DFT results

According to DFT-r2SCAN, dilithium tetraborate (Li2B4O7) [C2] has an electronic contribution to the dielectric constant from r2SCAN of 2.86.
At the DFT-r2SCAN level, Sr2ZrO4 [Pbca] shows an electronic contribution to the dielectric constant from r2SCAN of 3.84.
At the DFT-r2SCAN level, SmAgS2 [R-3m] shows an electronic contribution to the dielectric constant from r2SCAN of 7.22.
According to DFT-r2SCAN, calcium chlorite (Ca(ClO2)2) [C2/m] has an electronic contribution to the dielectric constant from r2SCAN of 3.09.
According to DFT-r2SCAN, K3TlO2 [P-4m2] has an electronic contribution to the dielectric constant from r2SCAN of 4.30.
At the DFT-r2SCAN level, ordered NaI0.2Cl0.8 [I4/m] shows an electronic contribution to the dielectric constant from r2SCAN of 2.57.
According to DFT-r2SCAN, NaLi2InP2 [I-42d] has an electronic contribution to the dielectric constant from r2SCAN of 7.31.
According to DFT-r2SCAN, Ac2BeSnO6 [R-3] has an electronic contribution to the dielectric constant from r2SCAN of 4.47.
According to DFT-r2SCAN, RaBaSiS4 [Pnma] has an electronic contribution to the dielectric constant from r2SCAN of 4.66.
At the DFT-r2SCAN level, LuMg2TaN4 [P2/c] shows an electronic contribution to the dielectric constant from r2SCAN of 7.92.
At the DFT-r2SCAN level, NaCl-type barium sulphide shows an electronic contribution to the dielectric constant from r2SCAN of 4.46. Experiment gives BaS (Fm-3m) an electronic permittivity of 4.64 (rock-salt).
According to DFT-r2SCAN, zirconium trisulfide (ZrS3) [P2_1/m] has an electronic contribution to the dielectric constant from r2SCAN of 6.61.